First-principles data

Al₂ZnSe₄ in I-42m, no. 121 by PBEsol -> unit cell volume 327.3 Å³, number of formula units Z 2, volume per atom 23.38 Å³
PtRuTi₄Si₄ in C2/m, no. 12 by TM -> unit cell volume 293.3 Å³, number of formula units Z 2
Sn5S2Se2Te in Imm2 by LDA -> unit cell volume (20 atoms) 514.1 Å³, volume per atom 25.70 Å³
ordered In₀.₈Al₀.₂Sb₀.₂P₀.₈ in Imm2, no. 44 by PET-OMAD-S (machine-learned potential) -> unit cell volume 518.7 Å³, number of atoms in the cell 20, volume per atom 25.94 Å³